At the r²SCAN level, Mg4Pt2In5 (P2/m, #10) shows a stiffness matrix element C11 of 104 GPa, a stiffness matrix element C12 of 40.2 GPa, a stiffness matrix element C13 of 44.1 GPa, a stiffness matrix element C22 of 69.2 GPa, a stiffness matrix element C23 of 38.9 GPa and a stiffness matrix element C33 of 110 GPa. At the r²SCAN level, Cu2ZnSiS4 (Pc, #7) shows a mean atoms-in-molecules (AIM) basin volume for Cu of 13.7 Å3, a mean atoms-in-molecules (AIM) basin volume for Zn of 12.8 Å3, a mean atoms-in-molecules (AIM) basin volume for Si of 6.1 Å3 and a mean atoms-in-molecules (AIM) basin volume for S of 24.3 Å3. According to r²SCAN, In12Ga2Sn5 (C2/m, #12) has an In 5s electron count per atom (filled states) of 1.3, a centre of gravity of the occupied In 5s states with respect to the Fermi energy of -4.62 eV, an In 5p electron count per atom (filled states) of 1.7, a centre of gravity of the occupied In 5p states with respect to the Fermi energy of -3.67 eV, a Ga 4s electron count per atom (filled states) of 1.2 and a centre of gravity of the occupied Ga 4s states with respect to the Fermi energy of -6.02 eV. At the r²SCAN level, Sm(SeO3)Cl (Pnma, #62) shows a K/G of 2.11, a longitudinal wave velocity of 3.82 km/s, a shear wave velocity of 2.06 km/s, a vm of 2.30 km/s, a Debye characteristic temperature of 254 K and a κph,min of 0.61 W/(m K).